Simulation summary

Task: estimate the r²SCAN result for Sc3Fe7B2 [No. 194].
Answer: unit-cell volume 305.3 Å³, number of atoms in the cell 24 and volume per atom 12.72 Å³

Task: estimate the SevenNet-l3i5 (machine-learned potential) result for Be5Sc [No. 191].
Answer: unit-cell volume (Z = 1) 62.38 Å³ and volume per atom 10.40 Å³

Task: estimate the r²SCAN result for GdRu2AlC [No. 63].
Answer: unit-cell volume 316.0 Å³ and number of formula units Z 4

Task: estimate the r2SCAN+D3(BJ) result for InGaTe3 [No. 36].
Answer: unit-cell volume 643.9 Å³, number of atoms in the cell 20 and volume per atom 32.20 Å³

Q: What does PBEsol give for Ir2Mo2Si3Ge [No. 99]?
A: The unit-cell volume is 109.5 Å³ and the number of formula units Z is 1.

Q: What does r2SCAN+rVV10 give for Rh2Sn3S3 [R-3]?
A: The unit-cell volume (hexagonal axes, Z = 12) is 1980 Å³.

Q: What does PBEsol give for Ag8Ga [No. 139]?
A: The unit-cell volume (18 atoms) is 297.7 Å³ and the volume per atom is 16.54 Å³.

Q: What does vdW-DF-cx give for Na2NiO2 [No. 164]?
A: The unit-cell volume is 69.46 Å³ and the number of atoms in the cell is 5.

Task: estimate the PBEsol result for ordered In0.75Ga0.25As [No. 6].
Answer: unit-cell volume (16 atoms) 428.3 Å³ and volume per atom 26.77 Å³

Q: What does LDA give for NpPd2Si2 [I4/mmm] (remark: not the ground state)?
A: The unit-cell volume is 161.2 Å³ and the number of atoms in the cell is 10.

Task: estimate the PBEsol result for Co2NiCu2Al5 [Cm].
Answer: unit-cell volume 258.1 Å³, number of formula units Z 2 and volume per atom 12.91 Å³

Task: estimate the PBEsol result for CdPbS2 [P3m1].
Answer: unit-cell volume 116.6 Å³ and number of formula units Z 1